Computed values

We ran r2SCAN meta-GGA on LiInS2 [Fd-3m] and found that its volume of the unit cell (Z = 16) is 1202 Å³.
We ran N12 on RbPbBi intermetallic [P63mc] and found that its volume of the conventional unit cell is 260.0 Å³ and its number of formula units Z is 2.
We ran MACE-MPA-0 (machine-learned potential) on IrNiCuAl [F-43m] and found that its unit-cell volume is 203.4 Å³ and its number of formula units Z is 4.
When CoAg2Cu5 intermetallic [P3m1] is calculated with EAM (force field), the conventional cell volume is 107.3 Å³ and the number of atoms in the cell is 8.
We ran revTPSS on Hf2Se [P63/mmc] and found that its volume of the conventional unit cell (Z = 2) is 122.4 Å³ and its volume per atom is 20.40 Å³.
We ran DFT (PBE) on LiSi2N3 [Cmc21] and found that its unit-cell volume is 237.4 Å³ and its number of formula units Z is 4.
When the calcium nickel silicide CaNi2Si2 [I4/mmm] is calculated with vdW-DF-cx, the cell volume (10 atoms) is 150.1 Å³.
When Ag3Te6BrCl2 [P1] is calculated with PET-OMat-S (machine-learned potential), the cell volume is 366.3 Å³ and the number of atoms in the cell is 12.
We ran r2SCAN meta-GGA on face-centered cubic platinum and found that its volume of the unit cell (4 atoms) is 61.15 Å³.
When InTi2C MAX phase is calculated with r2SCAN+rVV10, the unit cell volume (8 atoms) is 119.0 Å³ and the volume per atom is 14.88 Å³.
When the nickel zirconium titanium sulfide NiZrTiS4 [Cm] is calculated with r2SCAN+rVV10, the unit-cell volume is 254.8 Å³ and the number of formula units Z is 2.
When Hf2MoIn intermetallic [P4/mmm] is calculated with PET-OMat-S (machine-learned potential), the unit cell volume is 81.16 Å³, the number of formula units Z is 1 and the volume per atom is 20.29 Å³.
We ran r2SCAN meta-GGA on IrGa6TeSe [P-62c] and found that its cell volume V (Z = 2) is 362.3 Å³ and its volume per atom is 20.13 Å³.
We ran DFT (PBEsol) on WMn2Ga intermetallic [P4/mmm] and found that its unit cell volume is 50.05 Å³ and its number of formula units Z is 1.
We ran r2SCAN meta-GGA on SrCuP [P63/mmc] and found that its volume of the unit cell (6 atoms) is 124.2 Å³.
When the titanium yttrium oxide Ti4Y2O9 [R3] is calculated with DFT (PBEsol), the unit cell volume (hexagonal axes, 45 atoms) is 485.9 Å³.
When ordered GeTe0.5S0.5 [P63mc] is calculated with r2SCAN meta-GGA, the unit cell volume (8 atoms) is 207.4 Å³.
We ran rigid-ion Morse (force field) on inverse spinel Zn2SnO4 [Imma] and found that its cell volume is 316.4 Å³ and its number of atoms in the cell is 28.
When In4GaAs3Sb2 [R3m] is calculated with HSEsol, the volume of the conventional unit cell (hexagonal axes) is 867.9 Å³ and the number of atoms in the cell is 30.
We ran r2SCAN meta-GGA on V9Mn12InGa2 [I4/mmm] and found that its conventional cell volume is 667.7 Å³ and its number of atoms in the cell is 48.
When Sn2S3Te [Pmn21] is calculated with r2SCAN+rVV10, the unit cell volume is 311.2 Å³, the number of formula units Z is 2 and the volume per atom is 25.93 Å³.
When the barium nickel niobium oxide Ba7NiNb16O48 [P1] is calculated with r2SCANh, the volume of the unit cell is 994.3 Å³ and the number of atoms in the cell is 72.
When magnesium germanium phosphide (MgGeP2) [R-3m] is calculated with PET-OMat-S (machine-learned potential), the unit-cell volume (hexagonal axes, 12 atoms) is 217.1 Å³.
When BaSrHf2Te6 [P21/m] is calculated with r2SCAN+rVV10, the volume of the conventional unit cell (20 atoms) is 648.6 Å³.